Simulation summary

Within r2SCAN, Ba2ScO3F (I4mm) is found to have a calculated VBM–CBM gap of 4.01 eV.
Nb₃Mo₃PbGe (R3, #146) was studied in HSE06, where its calculated VBM–CBM gap equals 0.00 eV.
Within HSE06, Ti₄SbN₂S (P6̄m2, #187) is found to have a calculated VBM–CBM gap of 0.00 eV.
Lu3Te2SeH3 (R32) was studied in HSE06, where its calculated VBM–CBM gap equals 2.16 eV.
Within r2SCAN+rVV10, Sc₄GeBr₆ (Pbam, #55) is found to have a calculated VBM–CBM gap of 0.00 eV.
LiLaRe2O6 (R3) was studied in HSE06, where its calculated VBM–CBM gap equals 2.48 eV.
Within r2SCAN, WC-type CrC (P6̄m2, #187) is found to have a calculated VBM–CBM gap of 0.00 eV.
BaZn₂Al₄Ga (Immm, #71) was studied in r2SCAN, where its calculated VBM–CBM gap equals 0.00 eV.
NaAlTe₂ (P3̄m1, #164) was studied in HSE06, where its calculated VBM–CBM gap equals 1.27 eV.
Within HSE06+D3, ZrN₂O₆F₂ (P3̄m1, #164) is found to have a calculated VBM–CBM gap of 4.61 eV.
Zr₂As (I4/mmm, #139) (at the lattice parameters of Ti₂As) was studied in rev-vdW-DF2, where its calculated VBM–CBM gap equals 0.00 eV.
A (001)-oriented film of Sc₃Ir₂Ga₄ (around 14 Å in thickness, indices relative to the ordered structure's axes, outermost Ga exchanged for Zn) was studied in HSE06, where its calculated VBM–CBM gap equals 0.00 eV.